DFT results

When YHf₃Rh₄ [R3̄m] is calculated with DFT-r2SCAN, the Drude plasma frequency is 3.61 eV, the square root of the mean-square Fermi velocity is 4.62 ×10⁵ m/s, the ρ0λ product is 18.4 ×10⁻¹⁶ Ω m², the minimum plasma energy ħω_p is 3.07 eV, the maximum plasma frequency is 3.85 eV and the ρ0λ along the best axis is 16.6 ×10⁻¹⁶ Ω m². When CaPdAl [Imma] is calculated with DFT-r2SCAN, the Drude plasma frequency is 5.02 eV, the square root of the mean-square Fermi velocity is 6.78 ×10⁵ m/s, the ρ0λ product is 14.0 ×10⁻¹⁶ Ω m², the minimum plasma energy ħω_p is 4.08 eV, the maximum plasma frequency is 5.51 eV and the ρ0λ along the best axis is 11.8 ×10⁻¹⁶ Ω m². We ran r²SCAN+rVV10 on La₄PSeS₂ [P2/m] and found that its Drude plasma frequency is 4.08 eV, its square root of the mean-square Fermi velocity is 6.25 ×10⁵ m/s, its ρ0λ product is 19.3 ×10⁻¹⁶ Ω m², its minimum plasma energy ħω_p is 3.65 eV, its maximum plasma frequency is 4.30 eV and its ρ0λ along the best axis is 17.7 ×10⁻¹⁶ Ω m². When Ti₅Ir₆Zn [Immm] is calculated with DFT-r2SCAN, the Drude plasma frequency is 4.00 eV, the square root of the mean-square Fermi velocity is 3.48 ×10⁵ m/s, the ρ0λ product is 12.4 ×10⁻¹⁶ Ω m², the minimum plasma energy ħω_p is 2.58 eV, the maximum plasma frequency is 5.77 eV and the ρ0λ along the best axis is 6.21 ×10⁻¹⁶ Ω m².